Computed values

## HfNiZn<sub>5</sub> (P4/mmm, tetragonal)
r²SCAN results
energy above hull: 37 meV/atom
cohesive energy: 2.84 eV/atom
states at Fermi level: 0.35 per eV per atom
unenhanced Sommerfeld coefficient: 5.81 mJ/(mol K²)
density: 8.74 g/cm³
formation energy with spin-orbit coupling: -0.210 eV/atom

## RbMnPu<sub>2</sub>Se<sub>4</sub> (Cmcm, orthorhombic)
r2SCAN+rVV10 results
energy above hull: 37 meV/atom
cohesive energy: 4.44 eV/atom
states at Fermi level: 0.70 per eV per atom
unenhanced Sommerfeld coefficient: 13.20 mJ/(mol K²)
density: 6.92 g/cm³
formation energy with spin-orbit coupling: -1.589 eV/atom

## CaAg<sub>5</sub>Al<sub>7</sub> (Imm2, orthorhombic)
r²SCAN results
energy above hull: 13 meV/atom
cohesive energy: 3.35 eV/atom
states at Fermi level: 0.24 per eV per atom
unenhanced Sommerfeld coefficient: 7.3 mJ/(mol K²)
density: 5.55 g/cm³

## GaCrBr<sub>2</sub>F (P4/mmm, tetragonal)
r2SCAN+U results
energy above hull: 107 meV/atom
states at Fermi level: 0.09 per eV per atom
unenhanced Sommerfeld coefficient: 1.10 mJ/(mol K²)
density: 4.35 g/cm³

## MoRhPt<sub>2</sub> (I-4m2, tetragonal)
r²SCAN results
energy above hull: 40 meV/atom
cohesive energy: 5.88 eV/atom
states at Fermi level: 0.92 per eV per atom
unenhanced Sommerfeld coefficient: 8.64 mJ/(mol K²)
density: 16.52 g/cm³
formation energy with spin-orbit coupling: -0.271 eV/atom

## Ti<sub>5</sub>SnN (Immm, orthorhombic)
r²SCAN results
energy above hull: 107 meV/atom
cohesive energy: 5.21 eV/atom
states at Fermi level: 0.51 per eV per atom
unenhanced Sommerfeld coefficient: 8.40 mJ/(mol K²)
density: 5.75 g/cm³
formation energy with spin-orbit coupling: -0.714 eV/atom

## MgNi2Al3 (P4/mmm)
r²SCAN results
energy above hull: 105 meV/atom
cohesive energy: 4.06 eV/atom
states at Fermi level: 0.35 per eV per atom
unenhanced Sommerfeld coefficient: 4.98 mJ/(mol K²)
density: 4.41 g/cm³

## Sc<sub>2</sub>Pd<sub>8</sub>Si (Immm, orthorhombic)
r²SCAN results
energy above hull: 107 meV/atom
cohesive energy: 4.88 eV/atom
states at Fermi level: 0.27 per eV per atom
unenhanced Sommerfeld coefficient: 7.2 mJ/(mol K²)
density: 9.28 g/cm³